Calculated properties

crystal; symmetry; system; functional; mean radial displacement of the defect's first coordination shell (positive outward) [angstrom]; maximum atomic displacement in the host lattice [angstrom]
Ni₃Pt₄Si₈Ti; Pm, no. 6; neutral antisite titanium on the nickel sublattice (site 2 of 3), supercell of 32 atoms; r²SCAN; 0.055; 0.166